{"compound": "Fe3H", "space_group": "I4/mmm", "method": "DFT (r2SCAN)", "anisotropy field in r2SCAN [T]": -1.1, "magnetic hardness κ in r2SCAN": 0.00, "bound on the energy product in r2SCAN [kJ/m³]": 0, "magnetisation μ0M in r2SCAN [T]": 2.43}